Compound	Symmetry	Theory	Remark	Transport spin polarization for the optimal current direction [%]	Maximum altermagnetic splitting ΔE$_{max}$ [eV]	avg. altermagnetic splitting ΔE$_{avg}$ [eV]
Mn$_{2}$VO$_{6}$	P4$_{2}$/mnm	r²SCAN+U	not an altermagnet	0.00	0.00	0.000